Simulation summary

r2SCAN + spin-orbit coupling gives electrons in Sc2SnTe4 (C2/m) (remark: The undoped crystal's own electrons and holes change the coefficient by 10 μV/K or more up to 10¹⁹ per cm³ at 300 K, up to 10²⁰ at 600 K and up to 10²⁰ at 900 K, and the second set's often at heavier doping and lower temperature too. Those values hang on the gap, and on giving electrons and holes the same relaxation time. r2SCAN usually makes a gap too narrow. HSE06 gives these bands a gap of 0.27 eV) a peak τ-scaled power factor σS²/τ at room temperature under the constraint abs(S) ≥ 100 μV K⁻¹ of 13 ×10¹⁰ W/(m K² s).

r2SCAN + spin-orbit coupling gives holes in Cu2InAlS4 (I-42m) (remark: The undoped crystal's own electrons and holes change the coefficient by 10 μV/K or more up to 10¹⁸ per cm³ at 900 K, and the second set's often at heavier doping and lower temperature too. Those values hang on the gap, and on giving electrons and holes the same relaxation time. r2SCAN usually makes a gap too narrow. HSE06 gives these bands a gap of 1.75 eV) a peak τ-scaled power factor σS²/τ at room temperature under the constraint abs(S) ≥ 100 μV K⁻¹ of 13 ×10¹⁰ W/(m K² s).

r2SCAN + spin-orbit coupling predicts that p-type carriers in kappa-Ga₂O₃ (Pna2₁, no. 33) (remark: The holes are so heavy that they may hop rather than move in bands, which the calculation assumes) has a peak τ-scaled power factor σS²/τ at room temperature of 6.9 ×10¹⁰ W/(m K² s), a peak τ-scaled power factor σS²/τ at 600 K of 7.7 ×10¹⁰ W/(m K² s) and a peak τ-scaled power factor σS²/τ at 900 K of 8.4 ×10¹⁰ W/(m K² s).

HSE06 + spin-orbit coupling gives electrons in Sr3CaF8 (I4/mmm) a peak τ-scaled power factor σS²/τ at room temperature of 3.1 ×10¹⁰ W/(m K² s), a peak τ-scaled power factor σS²/τ at 600 K of 8.5 ×10¹⁰ W/(m K² s) and a peak τ-scaled power factor σS²/τ at 900 K of 15 ×10¹⁰ W/(m K² s).

HSE06 + spin-orbit coupling gives electrons in ZnIr2S4 (Fd-3m) a peak τ-scaled power factor σS²/τ at room temperature under the constraint abs(S) ≥ 100 μV K⁻¹ of 26 ×10¹⁰ W/(m K² s).

r2SCAN + spin-orbit coupling predicts that negative charge carriers (e⁻) in Cu₃AuS₂ (P1, no. 1) (remark: The undoped crystal's own electrons and holes change the coefficient by 10 μV/K or more up to 10¹⁸ per cm³ at 600 K and up to 10¹⁹ at 900 K, and the second set's often at heavier doping and lower temperature too. Those values hang on the gap, and on giving electrons and holes the same relaxation time. r2SCAN usually makes a gap too narrow. HSE06 gives these bands a gap of 1.12 eV) has a peak τ-scaled power factor σS²/τ at room temperature of 6.9 ×10¹⁰ W/(m K² s), a peak τ-scaled power factor σS²/τ at 600 K of 20 ×10¹⁰ W/(m K² s) and a peak τ-scaled power factor σS²/τ at 900 K of 37 ×10¹⁰ W/(m K² s).

r2SCAN + spin-orbit coupling predicts that holes in CuBSeS (Cc) has a peak τ-scaled power factor σS²/τ at room temperature of 7.7 ×10¹⁰ W/(m K² s), a peak τ-scaled power factor σS²/τ at 600 K of 27 ×10¹⁰ W/(m K² s) and a peak τ-scaled power factor σS²/τ at 900 K of 44 ×10¹⁰ W/(m K² s).

r2SCAN + spin-orbit coupling predicts that holes in ErPdSb (F-43m) (remark: The undoped crystal's own electrons and holes change the coefficient by 10 μV/K or more up to 10¹⁸ per cm³ at 300 K, up to 10¹⁹ at 600 K and up to 10²⁰ at 900 K, and the second set's often at heavier doping and lower temperature too. Those values hang on the gap, and on giving electrons and holes the same relaxation time. In the DFT code and without spin-orbit coupling, HSE06 gives these bands a gap of 0.43 eV) has a peak τ-scaled power factor σS²/τ at room temperature of 4.6 ×10¹⁰ W/(m K² s), a peak τ-scaled power factor σS²/τ at 600 K of 16 ×10¹⁰ W/(m K² s) and a peak τ-scaled power factor σS²/τ at 900 K of 32 ×10¹⁰ W/(m K² s).

HSE06 + spin-orbit coupling gives p-type carriers in SrZnAs₂O₇ (P2₁/c, no. 14) (remark: The holes are so heavy that they may hop rather than move in bands, which the calculation assumes) a peak τ-scaled power factor σS²/τ at 600 K of 6.1 ×10¹⁰ W/(m K² s) and a peak τ-scaled power factor σS²/τ at 900 K of 6.6 ×10¹⁰ W/(m K² s).

HSE06 + spin-orbit coupling gives negative charge carriers (e⁻) in MgSeO₄ (Cmcm, no. 63) a peak τ-scaled power factor σS²/τ at room temperature of 3.0 ×10¹⁰ W/(m K² s), a peak τ-scaled power factor σS²/τ at 600 K of 8.2 ×10¹⁰ W/(m K² s) and a peak τ-scaled power factor σS²/τ at 900 K of 15 ×10¹⁰ W/(m K² s).

r2SCAN + spin-orbit coupling gives p-type carriers in ordered AuTe₀.₅S₀.₅ (Cm, no. 8) (remark: The undoped crystal's own electrons and holes change the coefficient by 10 μV/K or more up to 10²⁰ per cm³ at 300 K, up to 10²¹ at 600 K and up to 10²¹ at 900 K, and the second set's often at heavier doping and lower temperature too. Those values, of which some even have their sign reversed, hang on the overlap, and on giving electrons and holes the same relaxation time. r2SCAN can close a real gap. HSE06 gives these bands no gap) a peak τ-scaled power factor σS²/τ at room temperature of 5.8 ×10¹⁰ W/(m K² s), a peak τ-scaled power factor σS²/τ at 600 K of 16 ×10¹⁰ W/(m K² s) and a peak τ-scaled power factor σS²/τ at 900 K of 23 ×10¹⁰ W/(m K² s).

HSE06 + spin-orbit coupling predicts that p-type carriers in RbSr(CO₃)F (P6̄m2, no. 187) has a peak τ-scaled power factor σS²/τ at room temperature of 11 ×10¹⁰ W/(m K² s), a peak τ-scaled power factor σS²/τ at 600 K of 20 ×10¹⁰ W/(m K² s) and a peak τ-scaled power factor σS²/τ at 900 K of 25 ×10¹⁰ W/(m K² s).

HSE06 + spin-orbit coupling predicts that p-type carriers in YMgIn (P6̄2m, no. 189) has a peak τ-scaled power factor σS²/τ at room temperature of 2.9 ×10¹⁰ W/(m K² s), a peak τ-scaled power factor σS²/τ at 600 K of 8.0 ×10¹⁰ W/(m K² s) and a peak τ-scaled power factor σS²/τ at 900 K of 11 ×10¹⁰ W/(m K² s).

r2SCAN + spin-orbit coupling gives p-type carriers in LaPS (Pnma, no. 62) (remark: The undoped crystal's own electrons and holes change the coefficient by 10 μV/K or more up to 10¹⁹ per cm³ at 600 K and up to 10²⁰ at 900 K, and the second set's often at heavier doping and lower temperature too. Those values, of which some even have their sign reversed, hang on the gap, and on giving electrons and holes the same relaxation time. r2SCAN usually makes a gap too narrow. HSE06 gives these bands a gap of 0.73 eV) a peak τ-scaled power factor σS²/τ at room temperature of 7.8 ×10¹⁰ W/(m K² s), a peak τ-scaled power factor σS²/τ at 600 K of 16 ×10¹⁰ W/(m K² s) and a peak τ-scaled power factor σS²/τ at 900 K of 22 ×10¹⁰ W/(m K² s).

r2SCAN + spin-orbit coupling predicts that electrons in CuAu-ordered InAlAs2 (P-4m2) has a peak τ-scaled power factor σS²/τ at room temperature of 4.4 ×10¹⁰ W/(m K² s), a peak τ-scaled power factor σS²/τ at 600 K of 21 ×10¹⁰ W/(m K² s) and a peak τ-scaled power factor σS²/τ at 900 K of 51 ×10¹⁰ W/(m K² s).

r2SCAN + spin-orbit coupling predicts that negative charge carriers (e⁻) in SrZnO₂ (Pna2₁, no. 33) has a peak τ-scaled power factor σS²/τ at room temperature of 2.5 ×10¹⁰ W/(m K² s), a peak τ-scaled power factor σS²/τ at 600 K of 6.9 ×10¹⁰ W/(m K² s) and a peak τ-scaled power factor σS²/τ at 900 K of 12 ×10¹⁰ W/(m K² s).